First-principles data

- BCo6P (C2): r²SCAN site moments (B) -0.09 μB
- Zn(NH3)CO3 (Pna21), fluorine atom occupying an oxygen lattice site, site 4a at 0.22 0.97 0.17, in equilibrium with the phases into which the crystal would decompose: r2SCAN+rVV10 with HSE06 band edges formation energy with Fermi level in mid gap 2.14 eV